According to HSE06+SOC, CB electrons in orthorhombic In2BaTe4 in Cccm has a maximum power factor divided by relaxation time at 300 K of 5.0 ×10¹⁰ W/(m K² s), a maximum power factor divided by relaxation time at 600 K of 15 ×10¹⁰ W/(m K² s) and a maximum power factor divided by relaxation time at 900 K of 26 ×10¹⁰ W/(m K² s). At the r²SCAN+rVV10 level, the (001) surface of MoHg7As6P6O in P1 shows a surface energy of 0.35 J m-2. At the PBEsol level, orthorhombic Al2In2NP3 in Amm2 shows a calculated band gap E_g of 0.00 eV. According to HSE06, orthorhombic potassium metavanadate in Pbcm (remark: of the electrons alone, at long wavelengths) has an index of refraction (n) of 1.70 and a n_max − n_min of 0.0845. Experimentally, it has a refractive index of 1.901 (at 589 nm, greatest principal value) and a size of the birefringence of 0.142. At the r²SCAN, against HSE06's band edges level, interstitial Na in CaMgTi2O6 in R3 shows a donor transition level below the conduction band minimum of 1.00 eV, an acceptor level position above E_v of 4.79 eV and a deepest defect transition level, from the nearer of the VBM and CBM of 1.00 eV. According to r2SCAN, ErFe6Ga6 in Immm has an elastic stiffness constant C44 of 51.1 GPa, an elastic stiffness constant C55 of 78.3 GPa and an elastic stiffness constant C66 of 57.2 GPa. At the r2SCAN level, orthorhombic V3La5O7S6 in Pmmn shows an O 2p electron count per atom (filled states) of 4.7, an oxygen 2p band centre (filled states only, Fermi level at zero) of -4.52 eV, a S 3p electron count per atom (filled states) of 4.7 and a sulfur 3p band centre (filled states only, Fermi level at zero) of -3.38 eV. At the r²SCAN+rVV10 level, tetragonal AlInSb2 in I-42d shows a magnetization M of 0.00 Bohr magnetons per atom. According to r2SCAN, orthorhombic Pd2RhY3 in Cmmm has an E_form of -0.88 eV/atom. According to r2SCAN, tetragonal Au2PdSc3 in P4/mmm has a density of states at the Fermi level of 0.60 per eV per atom. At the r²SCAN+rVV10 level, R-3m CdCN2 (01-12) covered by Cmc21 BaZnF4 (010) shows an interface separation energy of 0.47 J m-2, a minimum atom–atom distance between film and substrate of 2.34 angstrom and an interface dipole of -0.44 eV. According to r²SCAN+rVV10, trigonal Ta6LaCs2O3Br15 in P-31c has a hull distance of 0.0 meV per atom, an atomisation energy per atom of 4.92 eV/atom, a volumetric mass density of 6.48 g/cm³ and a formation enthalpy with spin-orbit coupling of -1.713 eV/atom. At the r²SCAN+rVV10 level, orthorhombic C7H6AgNO2 in Pna21 shows a conduction-band mass along the layers of 12 mₑ, an electron DOS effective mass of 11 mₑ, a N_c at 300 K of 9.6e+20 cm⁻³, an E_CB2 − E_CB1 of 0.00 eV, a valence-band hole effective mass of 2.2 mₑ and an in-plane effective mass of holes of 1.5 mₑ. According to r²SCAN+rVV10, monoclinic C17H11ClO2 in P21 has a hull distance of 255 meV per atom, an atomisation energy per atom of 5.35 eV/atom and a volumetric mass density of 1.47 g/cm³. According to r²SCAN+U, CuFe5(PO4)6 in R3 has a m(Cu) of -1.05 Bohr magnetons. At the r2SCAN level, hcp hafnium in P63/mmc shows a real dielectric function ε_1(633 nm) of 7.1 and an absorptive part ε_2 of the complex permittivity for 633 nm light of 26. At the HSE06 level, an oxygen divacancy (Vac_O–Vac_O) in monoclinic hafnia shows a total magnetization for charge state q = -3 of 1 Bohr magnetons. According to r2SCAN, the 121Sb Mössbauer parameters of trigonal IrBaSbO6 in P312 has a Sb IS vs. InSb of 6.40 mm/s, an antimony nuclear quadrupole coupling e²Qq of -2.37 mm/s, an EFG tensor eigenvalue V_zz for Sb of 5.41 ×10²¹ V/m² and an antimony electric field gradient (EFG) asymmetry parameter of 0.00. At the r2SCAN level, Ba3TiSn2O9 in P-3m1 shows a m* of holes parallel to the (001) plane of 1.9 mₑ and a hole effective mass along the c axis of 1.9 mₑ. According to HSE06, a Li atom occupying a Sr lattice site (Li_Sr) in cubic STO in Pm-3m (remark: The perfect crystal gains by a distortion that a defect or a carrier set off in another calculation, so it is probably unstable at 0 K, and these numbers are for the undistorted form) has a (1+/1−) level relative to the valence band maximum of 0.63 eV and a (1+/1−) level's depth below the conduction band minimum of 2.70 eV. At the r2SCAN level, MoPt2-type Pt2W (001) (terminated by Pt over W) shows a surface energy of 2.53 J m-2. At the PBEsol level, NaAg2YCl6 in R3 shows a Θ_D (elastic) of 161.4 K. According to r2SCAN, monoclinic In3CuY2 in Cm has an E_form of -0.52 eV/atom. At the r²SCAN with HSE06 band edges level, Sc vacancy in BiScO4 in Cmmm shows a N_unpaired (q = +3) of 0.00, a N_unpaired (q = +2) of 1, a N_unpaired (q = +1) of 0.00 and a N_unpaired (q = -3) of 0.00.